DFT results

r²SCAN shifted to the HSE06 gap run on CuScGeSe3 (Cmcm) finished: refractive index at 589 nm (along a) = 4.84, refractive index at 589 nm (along b) = 3.54, refractive index at 589 nm (along c) = 4.35